First-principles data

Rb2Mg5Sb4 in Cmcm
functional: r2SCAN+rVV10
4p-projected electron count per Rb site in the occupied bands: 6.0
centre of gravity of the occupied Rb 4p states with respect to the top of the valence band: -11.74 eV
5s-projected electron count per Sb site in the occupied bands: 1.8
centre of gravity of the occupied Sb 5s states with respect to the top of the valence band: -8.62 eV
5p-projected electron count per Sb site in the occupied bands: 4.9
centre of gravity of the occupied Sb 5p states with respect to the top of the valence band: -1.63 eV

Zr4ZnAl in I422
functional: r²SCAN
4d-projected electron count per Zr site in the occupied bands: 3.2
occupied Zr 4d band center relative to the Fermi level: -1.23 eV
3d-projected electron count per Zn site in the occupied bands: 9.9
occupied Zn 3d band center relative to the Fermi level: -7.31 eV
3p-projected electron count per Al site in the occupied bands: 2.7
occupied Al 3p band center relative to the Fermi level: -2.29 eV

ZrPd6Ag in P4/mmm
functional: r²SCAN
4d-projected electron count per Zr site in the occupied bands: 2.7
occupied Zr 4d band center relative to the Fermi level: -3.04 eV
4d-projected electron count per Pd site in the occupied bands: 9.3
occupied Pd 4d band center relative to the Fermi level: -2.58 eV
4d-projected electron count per Ag site in the occupied bands: 9.8
occupied Ag 4d band center relative to the Fermi level: -4.19 eV

CuMgGeO4 in Imma
functional: r2SCAN+U
3d-projected electron count per Cu site in the occupied bands: 9.2
centre of gravity of the occupied Cu 3d states with respect to the top of the valence band: -3.38 eV
4s-projected electron count per Ge site in the occupied bands: 0.6
centre of gravity of the occupied Ge 4s states with respect to the top of the valence band: -8.20 eV
4p-projected electron count per Ge site in the occupied bands: 0.9
centre of gravity of the occupied Ge 4p states with respect to the top of the valence band: -5.33 eV